First-principles data

compound	symmetry	case	theory	strain perpendicular to the (001) plane [%]
tetragonal WMn2Ge	P4/mmm, No. 123	under biaxial strain of +1.5% in the (001) plane	r2SCAN	-1.066